DFT results

* V2ZrCaO8 (I-4m2), (100) surface: r²SCAN surface electron affinity χ from a semilocal functional 5.01 eV, surface semilocal ionization energy 7.91 eV
* magnesium heptaboride (Imma), (010) surface: r²SCAN+rVV10 (remark: from the mean of two faces 0.5 eV apart) surface electron affinity χ from a semilocal functional 2.90 eV, surface semilocal ionization energy 4.56 eV